Mo replacing Al (Mo_Al) in a-AlHfO (atomic ratio Al:Hf:O = 25:12.5:62.5) (avg. over sites) was studied in HSE06 (remark: this method failed its lab check; a learned potential made the glass), where its effective correlation energy U_eff at q = +2 equals 0.95 eV, its effective correlation energy U_eff at q = +1 equals 0.86 eV and its effective correlation energy U_eff at q = 0 equals 0.94 eV.